indium titanium vanadium bromide (InTiVBr6) in C2, monoclinic
functional: r2SCAN+U+rVV10
net spin moment: 0.4 μB/atom

intermetallic Sc4FeAl3 (110) in P4/mmm, tetragonal, slab: large
functional: RPBE
adsorption energy of atomic hydrogen at the GGA-RPBE level: -1.15 eV
CH3 adsorption energy using the revised PBE functional of Hammer, Hansen and Nørskov: -0.21 eV
RPBE adsorption energy difference ΔE_H − ΔE_CH3: -0.94 eV

Mg4CdSe5 in P3m1, Sb on Se's site
functional: r2SCAN+rVV10, against HSE06's band edges
donor level below the CBM: 1.99 eV
acceptor energy level E_A measured from the top of the valence band: 1.35 eV
depth of the defect's deepest level from the nearer band edge: 1.27 eV

Y6InSi2Te3 in C2/m
functional: r2SCAN+rVV10
optical reflectivity R at 450 nm: 33 %
optical reflectivity R at 550 nm: 33 %
optical reflectivity R at 633 nm: 36 %
optical reflectivity R at 650 nm: 36 %